Simulation summary

| Compound | Symmetry | Case | Theory | Remark | Result |
|---|---|---|---|---|---|
| Bi2MgSe4 | R-3m | interstitial H | r2SCAN+rVV10 with HSE06 band edges | - | trap level E_t − E_v (+/−) 0.88 eV; trap depth E_c − E_t (+/−) 0.32 eV |
| α-quartz SiO2 | P3221 | Hf on Si's site next to a vacancy of O | HSE06 | - | acceptor ionization energy (0/−) 7.07 eV; trap depth E_c − E_t (0/−) 0.72 eV |
| zinc blende SiGe | - | As incorporated on the Si sublattice paired with Sb incorporated on the Si sublattice, modeled as an ordered alloy | HSE06 | - | trap level E_t − E_v (2+/+) 0.91 eV; trap depth E_c − E_t (2+/+) 0.18 eV |
| Ba2(BO3)Br | P-3m1 | interstitial O | HSE06 | further charges may be stable | acceptor ionization energy (0/−) 2.14 eV; trap depth E_c − E_t (0/−) 2.75 eV; trap level E_t − E_v (−/2−) 2.21 eV; trap depth E_c − E_t (−/2−) 2.68 eV |
| Ca6HfO8 | Fm-3m | interstitial Hf | HSE06 | further charges may be stable | trap level E_t − E_v (4+/3+) 4.09 eV; trap depth E_c − E_t (4+/3+) 1.76 eV; trap level E_t − E_v (+/0) 4.87 eV; donor ionization energy (+/0) 0.98 eV |
| Ba2TiSi2O8 | P4bm | Al on Si's site | HSE06 | - | trap level E_t − E_v (+/−) 1.23 eV; trap depth E_c − E_t (+/−) 4.62 eV |
| triclinic SrMoN3 | P1 | Mo vacancy, position 1a, x/a = 0.48, y/b = 0.51, z/c = 0.98 | r2SCAN with HSE06 band edges | further charges may be stable | trap level E_t − E_v (+/0) 1.41 eV; donor ionization energy (+/0) 0.01 eV |
| monoclinic ZnBe2Se3 | Cc | N incorporated on the Se sublattice, position 4a, x/a = 0.13, y/b = 0.26, z/c = 0.87 | r2SCAN with HSE06 band edges | - | acceptor ionization energy (0/−) 0.10 eV; trap depth E_c − E_t (0/−) 3.43 eV |
| tetragonal Mg2TiO4 (magnesium orthotitanate) | P4122 | Al incorporated on the Mg sublattice, position 4a, x/a = 0, y/b = 0.25, z/c = 0 | r2SCAN with HSE06 band edges | further charges may be stable | trap level E_t − E_v (+/0) 4.01 eV; donor ionization energy (+/0) 1.22 eV |
| monoclinic LiC2O2 | C2/m | H at an interstitial site | r2SCAN with HSE06 band edges | - | trap level E_t − E_v (+/−) 2.05 eV; trap depth E_c − E_t (+/−) 1.65 eV |
| wurtzite magnesium telluride | - | Ni incorporated on the Mg sublattice | r2SCAN+rVV10 with HSE06 band edges | - | trap level E_t − E_v (+/0) 0.41 eV; donor ionization energy (+/0) 2.97 eV; acceptor ionization energy (0/−) 2.01 eV; trap depth E_c − E_t (0/−) 1.36 eV |
| rhombohedral MgS (magnesium sulphide) | R3m | Fe incorporated on the Mg sublattice, position 3a, x/a = 0, y/b = 0, z/c = 0 | HSE06 | - | trap level E_t − E_v (+/0) 1.31 eV; donor ionization energy (+/0) 3.22 eV; acceptor ionization energy (0/−) 4.29 eV; trap depth E_c − E_t (0/−) 0.24 eV |
| chalcopyrite zinc tin nitride | I-42d | Al incorporated on the Sn sublattice | HSE06 | - | acceptor ionization energy (0/−) 0.05 eV; trap depth E_c − E_t (0/−) 1.12 eV |
| chalcopyrite CdGeP2 | I-42d | Mn on Ge's site | r2SCAN with HSE06 band edges | - | acceptor ionization energy (0/−) 0.66 eV; trap depth E_c − E_t (0/−) 1.01 eV; trap level E_t − E_v (−/2−) 1.06 eV; trap depth E_c − E_t (−/2−) 0.60 eV |
| palmierite-type strontium orthophosphate | - | Y incorporated on the Sr sublattice, position 3a, x/a = 0, y/b = 0, z/c = 0 | r2SCAN with HSE06 band edges | - | trap level E_t − E_v (+/−) 6.14 eV; trap depth E_c − E_t (+/−) 1.30 eV; trap level E_t − E_v (−/3−) 6.55 eV; trap depth E_c − E_t (−/3−) 0.89 eV |
| hexagonal LiMg4Os2H13 | P63/mmc | H vacancy, Wyckoff position 2b at (0, 0, 0.25) | r2SCAN with HSE06 band edges | further charges may be stable | trap level E_t − E_v (+/0) 3.16 eV; donor ionization energy (+/0) 1.43 eV; acceptor ionization energy (0/−) 3.48 eV; trap depth E_c − E_t (0/−) 1.11 eV |